First-principles data

Within r2SCAN+D3(BJ)-ATM, Pd5SnAs (#123) is found to have a cell volume of 112.6 Å³ and a number of formula units Z of 1.